r2SCAN with HSE06 band edges gives the β-Ga2O3(100)–Er2Pt interface (remark: this method failed its lab check; 4f levels left out) an electron barrier of 0.07 eV and a hole barrier of 4.12 eV. r2SCAN+rVV10 predicts that ML MoSSe (S side down) on a ZrSiTe electrode has a unrelaxed work of separation of 0.295 J/m², a spacing of 3.461 Å, a work function of the contact of 4.911 eV and a change of vacuum level on adding the sheet of -0.584 eV. DFT-r2SCAN predicts that Rh3Ca [C2/m] has an absorption of a small sphere in water (400 to 700 nm) of 14 μm²/μm³ and an absorption of a small sphere in water (700 to 1350 nm) of 3.3 μm²/μm³. r2SCAN+rVV10 predicts that tetragonal MoSi2(001) with a tetragonal Zr2Si(001) overlayer has a work of separation of 4.25 J/m², a shortest distance across of 2.58 Å and a contact potential of -0.39 eV. DFT-r2SCAN gives Sn5Ba3(111) [Cmcm] (outermost layer Ba, subsurface Ba and Sn) a surface energy of 0.47 J/m2. DFT-r2SCAN gives CoNi2Rb2S4 [Fmmm] an other spins edge below the valence band top of 0.54 eV and an other spins edge above the conduction band bottom of 0.11 eV. DFT-r2SCAN gives In4Ti8BN3 [P-3m1] an elastic constant (C11) of 249 GPa, an elastic constant (C12) of 81.7 GPa, an elastic constant (C13) of 76.2 GPa, an elastic constant (C33) of 263 GPa, an elastic constant (C44) of 94.1 GPa and an elastic constant (C14) of -0.7 GPa. G₀W₀@r2SCAN predicts that Pt2NiTa [Pmmn] has a lifetime of electrons at 2 eV by G0W0 of 11.3 fs, an inelastic mean free path of electrons at 2 eV by G0W0 of 2.8 nm, an inelastic mean free path of electrons at 5 eV by G0W0 of 1.6 nm, a lifetime of holes at 2 eV by G0W0 of 3.0 fs and an inelastic mean free path of holes at 2 eV by G0W0 of 0.7 nm. DFT-HSE06 gives O-site N in tetragonal TiZn2O4 (site 8d at 0.02 0.26 0.25) a transition level above valence band (0/-1) of 1.45 eV and a transition level below conduction band (0/-1) of 2.71 eV. r2SCAN+SOC gives electron carriers in TiAg2BaS4 [I222] (remark: The undoped crystal's own electrons and holes change the coefficient by 10 μV/K or more up to 10¹⁸ per cm³ at 600 K and up to 10¹⁹ at 900 K, and the second set's often at heavier doping and lower temperature too. Those values, of which some even have their sign reversed, hang on the gap, and on giving electrons and holes the same relaxation time. r2SCAN usually makes a gap too narrow. HSE06 gives these bands a gap of 1.25 eV) a highest power factor over relaxation time (300 K) of 5.3 ×10¹⁰ W/(m K² s), a highest power factor over relaxation time (600 K) of 15 ×10¹⁰ W/(m K² s) and a highest power factor over relaxation time (900 K) of 23 ×10¹⁰ W/(m K² s). r2SCAN+rVV10 predicts that Ge8Te7Se [R3m] has a rms displacement along one axis at 0 K (Ge) of 0.049 Å, a rms displacement along one axis at 0 K (Te) of 0.040 Å and a rms displacement along one axis at 0 K (Se) of 0.048 Å. r2SCAN+rVV10 gives rhombohedral TlBiS2(10-14) with a face-centered cubic Al(111) overlayer, coincidence cell 2 (remark: this method failed a lab check: work of separation) a work of separation of 0.820 J/m².